Computed values

| formula | space group | case | method | result |
|---|---|---|---|---|
| I$_{2}$MgO$_{2}$Sr$_{2}$ | C2/m, no. 12 | +1% biaxial strain in the (001) plane | PET-OMat-S (machine-learned potential) | cell volume per atom 25.9 Å³ per atom |
| Ta2Rh2InSb | I-42d | - | DFT-r2SCAN | average QTAIM charge of Ta 1.37 e; average QTAIM charge of Rh -1.43 e; average QTAIM charge of In 0.15 e; average QTAIM charge of Sb -0.04 e |
| GaB4As3PSb | P1 | -2% biaxial strain in the (100) plane | DFT-r2SCAN | electron effective mass m* 0.31 m0 |
| NiPdZr | C2/m, no. 12 | - | DFT-r2SCAN | electron occupation of the 4d subshell per zirconium atom 3.0; normalized first moment of the occupied Zr 4d projected density of states about E$_{F}$ -2.47 eV; electron occupation of the 3d subshell per nickel atom 8.8; normalized first moment of the occupied Ni 3d projected density of states about E$_{F}$ -1.62 eV; electron occupation of the 4d subshell per palladium atom 9.3; normalized first moment of the occupied Pd 4d projected density of states about E$_{F}$ -3.26 eV |
| HgPbP14 | Pnma | interstitial H, in the growth that favours it most | r2SCAN with HSE06 band edges | formation energy with the Fermi level at midgap 1.29 eV |
| SrCa8Sb6 | R-3 | - | r2SCAN+rVV10 and r2SCAN | Fröhlich electron-phonon coupling parameter for holes 1.12; polaronic binding energy of a hole 26 meV; polaron mass for holes 0.59 m0; average ħω_LO 23 meV |
| CeCuGeH | P$\bar{3}$m1, no. 164 | - | DFT-HSE06 | max. abs. magnetic moment per Ce atom (within atomic spheres) 0.97 μ_B |
| MoSi2 on AlP(110) | - | - | DFT-r2SCAN | areal energy density of the interface 1.99 J/m2 |
| B$_{3}$Cr$_{5}$ | I4/mcm, no. 140 | - | BLYP | magnetic moment 0.00 Bohr magnetons per atom |
| In$_{3}$La$_{3}$NiPt$_{2}$(10$\bar{1}$0) surface | P$\bar{6}$2m, no. 189 | 19.7 Å film | DFT-r2SCAN | workfunction 2.78 eV |
| In$_{4}$NP$_{2}$Sb | P3m1, no. 156 | - | DFT (LDA) | mean density of states in a window of roughly ±0.2 eV centred on E$_{F}$ 0.124 states/eV per atom |
| RuGa$_{2}$(010)/cubic GaN(100) stack | - | - | r2SCAN+rVV10 with HSE06 band edges | valence band offset ΔE$_{v}$ (positive if lower in GaN) 2.23 eV; conduction band offset ΔE$_{c}$ (positive if lower in GaN) -0.188 eV |